CsAg5Te3 (cesium silver telluride) (space group P4_2/mnm, #136) by revPBE => unit cell volume 1090 Å³, number of atoms in the cell 36, volume per atom 30.29 Å³
Tl-Bi compound TlBi (space group Pm-3m, #221) by PBEsol => unit cell volume 58.90 Å³, number of formula units Z 1
SrBi2Nb2O9 (strontium bismuth niobium oxide) (space group Cmc2_1, #36) by revPBE+D3 => unit cell volume 767.2 Å³, number of atoms in the cell 56
RbSnH (space group P21/m) by r²SCAN+rVV10 => unit cell volume 178.4 Å³, number of atoms in the cell 6, volume per atom 29.73 Å³